Compound; Symmetry; Theory; Result
AgBr2Cu; Cm, #8; r²SCAN+rVV10; "E above hull 76 meV/atom; cohesive energy (E_coh) 2.89 eV atom⁻¹; calculated density 5.38 g/cm3"
HgI6Tl2U; P1, #1; r²SCAN+U; "E above hull 75 meV/atom; calculated density 5.34 g/cm3"
La2NpO6; C2/m, #12; r²SCAN+U; "E above hull 28 meV/atom; calculated density 7.82 g/cm3"
AlRbSe2; Fddd, #70; r²SCAN+rVV10; "E above hull 24 meV/atom; cohesive energy (E_coh) 3.83 eV atom⁻¹; calculated density 3.64 g/cm3"